DFT results

cubic Cs2KGaBr6 (Fm-3m)
functional: r2SCAN+rVV10
conventional cell volume: 1398 Å³
number of formula units Z: 4
volume per atom: 34.96 Å³